DFT results

LaCoPt2Al2 in Cccm by DFT-PBEsol (remark: doubtful: the cell and its end members may not have kept one structure) -> mixing enthalpy with respect to P6/mmm LaPt₃Al₂ and P6/mmm LaCo₃Al₂ -31.82 meV/atom